{"formula": "In4AlGaP2As4", "sg": "P1", "xc": "r²SCAN", "unit cell volume (Z = 1) [Å³]": 306.4}
{"formula": "Co4HfZrGe4", "sg": "Cmmm", "xc": "r²SCAN", "unit cell volume [Å³]": 285.3, "number of formula units Z": 2, "volume per atom [Å³]": 14.26}
{"formula": "MgLaIrGe2", "sg": "I-4m2", "xc": "r2SCAN-L", "unit cell volume [Å³]": 197.1, "number of atoms in the cell": 10}
{"formula": "Ta2NiAl3", "sg": "R-3m", "xc": "PBEsol", "unit cell volume (hexagonal axes) [Å³]": 260.9, "number of atoms in the cell": 18, "volume per atom [Å³]": 14.49}
{"formula": "iridium", "sg": "Cmcm", "xc": "SevenNet-0 (machine-learned potential)", "unit cell volume [Å³]": 58.32, "number of atoms in the cell": 4, "volume per atom [Å³]": 14.58}
{"formula": "Ti5In2B8", "sg": "P-3m1", "xc": "r²SCAN", "unit cell volume [Å³]": 163.7, "number of formula units Z": 1}
{"formula": "CsCl-type thallium(I) iodide", "sg": "Pm-3m", "xc": "LDA", "unit cell volume [Å³]": 66.66, "number of atoms in the cell": 2, "volume per atom [Å³]": 33.33}
{"formula": "Na6H2Cl3F", "sg": "Cm", "xc": "HSEsol", "unit cell volume (Z = 2) [Å³]": 425.4}
{"formula": "KAlSeS", "sg": "C2", "xc": "r²SCAN", "unit cell volume [Å³]": 456.3, "number of atoms in the cell": 16}
{"formula": "Mn2IrGe", "sg": "P4/mmm", "xc": "r2SCAN+rVV10", "unit cell volume (4 atoms) [Å³]": 55.59, "volume per atom [Å³]": 13.90}
{"formula": "Au4S4IBr3", "sg": "P1", "xc": "PET-MAD-S 1.6+D3(BJ) (machine-learned potential)", "unit cell volume [Å³]": 317.5, "number of formula units Z": 1}
{"formula": "Co6BGe2", "sg": "P-62m", "xc": "SevenNet-0 (machine-learned potential)", "unit cell volume [Å³]": 97.03, "number of atoms in the cell": 9, "volume per atom [Å³]": 10.78}
{"formula": "Hf2Fe2Ir4Co3NiGa4", "sg": "Fmm2", "xc": "PBEsol", "unit cell volume [Å³]": 854.6, "number of atoms in the cell": 64}
{"formula": "SnGe3S4", "sg": "R-3m", "xc": "SevenNet-0 (machine-learned potential)", "unit cell volume (hexagonal axes) [Å³]": 510.7, "number of formula units Z": 3, "volume per atom [Å³]": 21.28}
{"formula": "TiCu2", "sg": "P4/nmm", "xc": "OFR2", "unit cell volume (Z = 2) [Å³]": 78.57}
{"formula": "Hf3TiPd2", "sg": "P4mm", "xc": "PBEsol", "unit cell volume [Å³]": 108.1, "number of formula units Z": 1}